Simulation summary

Al2BaO4 in Ama2 by r2SCAN meta-GGA → formation energy relative to the convex hull 0.0 meV atom⁻¹, cohesive energy 6.27 eV/atom, ρ_calc 4.08 g cm⁻³ [measured: Al2BaO4 (P63): density 3.99 g/cm³]